Computed values

C24H28EuLiN8S4 (space group C2) by r²SCAN+rVV10 -> energy above hull 172 meV/atom, cohesive energy 4.78 eV/atom, density 1.67 g/cm³
La2YSb3 (space group Immm) by r²SCAN+rVV10 -> theoretical band gap 0.00 eV
cubic SrHfO3, conduction electrons by HSE06 with spin–orbit coupling -> Seebeck coefficient at 600 K (doping 1e+18 per cm³) -578 μV/K, Seebeck coefficient at 600 K (doping 1e+19 per cm³) -382 μV/K, Seebeck coefficient at 600 K (doping 1e+20 per cm³) -198 μV/K, Seebeck coefficient at 600 K (doping 1e+21 per cm³) -76 μV/K
Si(001) with an Ir2Si overlayer, with interfacial As by r²SCAN -> interface energy -0.05 J/m²
BaCaMgBi2 (space group Cmc2_1) by r²SCAN with spin–orbit coupling (remark: The undoped crystal's own electrons and holes change the coefficient by 10 μV/K or more up to 10¹⁸ per cm³ at 300 K, up to 10¹⁹ at 600 K and up to 10²⁰ at 900 K, and the second set's often at heavier doping and lower temperature too. Those values, of which some even have their sign reversed, hang on the gap, and on giving electrons and holes the same relaxation time. r2SCAN usually makes a gap too narrow. HSE06 gives these bands a gap of 0.11 eV) -> undoped conductivity over relaxation time (a, 300 K) 0.26 ×10¹⁸ per Ω m s, undoped conductivity over relaxation time (a, 600 K) 1.4 ×10¹⁸ per Ω m s, undoped conductivity over relaxation time (a, 900 K) 3.4 ×10¹⁸ per Ω m s, undoped conductivity over relaxation time (b, 300 K) 0.11 ×10¹⁸ per Ω m s, undoped conductivity over relaxation time (b, 600 K) 0.54 ×10¹⁸ per Ω m s, undoped conductivity over relaxation time (b, 900 K) 1.2 ×10¹⁸ per Ω m s
Au6In2Si (space group R-3m) by r²SCAN -> electrons per atom (filled shells, Si 3p) 3.1, band centre from the Fermi level (filled shells, Si 3p) -4.86 eV
Na3OsO5 (space group P3_121) by r²SCAN -> sizes of spin moments (with spin-orbit coupling, Os) 0.33 μB
TeO2(101) (paratellurite type) with a CuPd(110) overlayer by r²SCAN+rVV10 (remark: this method failed its lab check) -> work of separation 1.06 J/m², work of adhesion (at most twice the metal's surface energy) 1.06 J/m², contact angle 117 degrees
P63/mmc Er(0001) on Fddd RuAl2(001) by r²SCAN+rVV10 -> shortest distance across 2.75 Å, interface dipole -1.15 eV
NiV2Se6 (space group C2/m) by r²SCAN+rVV10 -> colour CIELAB (L*) 70, colour CIELAB (a*) 1, colour CIELAB (b*) -1, colour CIELAB (C*) 2
Na2Cu4S3 (space group C2/m), nickel on the copper site, site 4i at 0.47 0 0.87, in the growth that favours it most by r²SCAN with HSE06 band edges (remark: further charges may be stable) -> formation energy with Fermi level in mid gap 0.29 eV
C12H15N3S (space group P-1) by r²SCAN+rVV10 -> electron mass (at 19° from [110]) 0.70 m_e, electron mass (at 22° from a) 2.7 m_e, electron mass (at 12° from the normal to the ab plane) 7.4 m_e
CsSrP (space group P4/nmm) by SCAN -> formation energy -0.91 eV/atom
LiBeAs (space group P4/nmm), at 300 K by r²SCAN -> lattice thermal conductivity (a) 10 W/(m K), lattice thermal conductivity (b) 10 W/(m K), lattice thermal conductivity (c) 4.6 W/(m K)
MgHfIr2 (space group P4/mmm) by r²SCAN (remark: metallic, and in good metals electrons carry most of the heat) -> bulk over shear modulus 2.28, longitudinal sound speed 4.41 km/s, transverse sound speed 2.32 km/s, mean sound speed 2.60 km/s, Debye temperature 306 K, minimum lattice thermal conductivity 0.79 W/(m K)
BaSr2Sc2O6 (space group I4/mmm) by r²SCAN+D3(BJ)-ATM -> theoretical band gap 2.36 eV
LaSeH (space group P-6m2) by BEEF-vdW -> hole mass (harmonic mean over directions) 0.498 m_e, shear modulus (Hill average) 46.14 GPa, Young's modulus (Hill average) 113.1 GPa, elastic constant C11 135.5 GPa, elastic constant C12 43.67 GPa
Tl2B4O7 (space group P-1) by r²SCAN -> nearest neighbours (B–O) 1.36 Å, nearest neighbours (Tl–O) 2.47 Å
Sc6CO2N3 (space group C2/m) by r²SCAN -> absorption of a small sphere in water (400 to 700 nm) 9.0 μm²/μm³, absorption of a small sphere in water (700 to 1350 nm) 22 μm²/μm³
NdCoC2 (space group Cc) by r²SCAN -> electrons per atom (filled shells, Nd 5d) 2.0, band centre from the Fermi level (filled shells, Nd 5d) -3.62 eV, electrons per atom (filled shells, Co 3d) 7.8, band centre from the Fermi level (filled shells, Co 3d) -1.74 eV, electrons per atom (filled shells, C 2p) 3.2, band centre from the Fermi level (filled shells, C 2p) -5.05 eV
TaSb2(10-1) [C2/m]/NiAl(110) [Pm-3m] stack by r²SCAN+rVV10 -> work of separation 1.44 J/m², shortest distance across 2.45 Å, contact potential 0.00325 eV
NdH2Br (space group R-3m) by r²SCAN+rVV10 -> mean electron effective mass 0.83 m_e
Ta2Fe3AlSb (space group Pnma) by r²SCAN -> volume 14.6 Å³/atom
Cs2KIrH6 (space group Fm-3m) by PBEsol -> lowest optical phonon at the zone centre (negative if imaginary) 68.80 cm⁻¹